With r2SCAN+rVV10, we obtain for Ga3IrSe3 (R3m) a cell volume V (hexagonal axes) of 430.7 Å³, a number of atoms in the cell of 21 and a volume per atom of 20.51 Å³.
Calculations on Sc4NiCu3 (P4/mmm) with r2SCAN yield a volume of the unit cell of 132.7 Å³ and a number of formula units Z of 1.
With LDA, we obtain for CoPdSi2 (Pmc21) a conventional cell volume (8 atoms) of 101.3 Å³.
Calculations on Y4MgAs4Te (I4/mmm) with r2SCAN yield a unit-cell volume of 501.8 Å³ and a number of atoms in the cell of 20.
With MS-PBEl, we obtain for HfSi (F-43m) a unit-cell volume (8 atoms) of 223.6 Å³ and a volume per atom of 27.95 Å³.
Calculations on TiAgCuAl (P4mm) with r2SCAN yield a unit cell volume of 60.07 Å³ and a number of formula units Z of 1.
Calculations on ScPdP (P-62m) with vdW-DF2 yield a unit-cell volume (9 atoms) of 155.8 Å³ and a volume per atom of 17.32 Å³.
Calculations on La3Ir4Fe4B6 (Fmm2) with PBEsol yield a unit cell volume of 873.2 Å³, a number of formula units Z of 4 and a volume per atom of 12.84 Å³.
With r2SCAN+rVV10, we obtain for KAsTe2 (R-3m) a unit cell volume (hexagonal axes) of 380.6 Å³ and a number of formula units Z of 3.
Calculations on Ba3HfNb2O9 (P4/mmm) with SevenNet-l3i5 (machine-learned potential) yield a conventional cell volume (Z = 1) of 218.1 Å³.
With PBE, we obtain for Ge11Si (Cm) a volume of the conventional unit cell (24 atoms) of 565.6 Å³.
With MS0, we obtain for Mg3Hg3S4Te2 (P3m1) a unit cell volume of 332.4 Å³ and a number of formula units Z of 1.
With LDA, we obtain for Ag4SnSb (P4mm) a unit cell volume of 116.2 Å³ and a number of atoms in the cell of 6.
Calculations on Ti2Nb3B6 (Cmmm) with r2SCAN yield a cell volume V of 230.1 Å³ and a number of atoms in the cell of 22.
Calculations on Li3ZnGa (P21/m) with r2SCAN yield a unit cell volume of 149.2 Å³ and a number of atoms in the cell of 10.
Calculations on BeThN2 (P21/m) with SCAN yield a cell volume of 100.7 Å³, a number of formula units Z of 2 and a volume per atom of 12.59 Å³.
Calculations on Lu2C3N6 (C2/m) with PBEsol yield a volume of the conventional unit cell of 259.7 Å³ and a number of atoms in the cell of 22.
With r2SCAN+U, we obtain for Sr7Cu16FeO24 (C2) a unit cell volume of 1244 Å³ and a number of atoms in the cell of 96.
Calculations on ordered Mg3In0.125Al1.875N4 (P1) with r2SCANh yield a conventional cell volume (72 atoms) of 783.4 Å³ and a volume per atom of 10.88 Å³.
With PBE+D3, we obtain for rock-salt SrS (Fm-3m) (remark: doubtful) a conventional cell volume (8 atoms) of 221.9 Å³.
Calculations on RuWO4 (P-421m) with r2SCAN+U yield a unit cell volume of 130.2 Å³ and a number of formula units Z of 2.
Calculations on Lu15Ti7WO39(OH) (P1) with r2SCANh yield a unit-cell volume of 889.6 Å³, a number of atoms in the cell of 64 and a volume per atom of 13.90 Å³.
Calculations on beta-Si3N4 with PET-OMat-S (machine-learned potential) yield a unit cell volume of 148.6 Å³, a number of atoms in the cell of 14 and a volume per atom of 10.62 Å³.
With SevenNet-l3i5 (machine-learned potential), we obtain for Ba2ZrSnS6 (Pmn21) a unit cell volume (20 atoms) of 531.8 Å³.